CsPCl6 [F-43m] / DFT-r2SCAN / volume of the conventional unit cell (32 atoms) 1068 Å³ / volume per atom 33.38 Å³
TaNbWAg3 [Pm] / SG4 / volume of the conventional unit cell (Z = 1) 99.11 Å³
TiNbAlN [P-6m2] / MS2 / volume of the conventional unit cell (Z = 2) 108.1 Å³ / volume per atom 13.51 Å³
NaAg [Pm-3m] / DFT-r2SCAN / volume of the conventional unit cell (2 atoms) 43.88 Å³ / volume per atom 21.94 Å³
Cd3SSe2 [Cc] / Stillinger-Weber (force field) / volume of the conventional unit cell 640.9 Å³ / number of atoms in the cell 24
HgZn2Te3 [Imm2] / DFT-r2SCAN / volume of the conventional unit cell 368.0 Å³ / number of formula units Z 2
1T-iron(II) iodide / DFT-PBE / volume of the conventional unit cell 106.1 Å³ / number of atoms in the cell 3
rubidium hexafluoroscandate [Fm-3m] / WC / volume of the conventional unit cell (Z = 4) 787.3 Å³ / volume per atom 19.68 Å³
HgIn2O2IBr2 [P-1] / r²SCAN+rVV10 / volume of the conventional unit cell 452.2 Å³ / number of atoms in the cell 16
Cs2SnH6 [P-3m1] / DFT (LDA) / volume of the conventional unit cell 144.7 Å³ / number of atoms in the cell 9 / volume per atom 16.08 Å³
Ag2FBr [R-3m] / PET-MAD-S 1.6 (machine-learned potential) / volume of the conventional unit cell (hexagonal axes, Z = 3) 225.0 Å³ / volume per atom 18.75 Å³
NaCaBi2 [P4/mmm] / DFT-r2SCAN / volume of the conventional unit cell (4 atoms) 116.8 Å³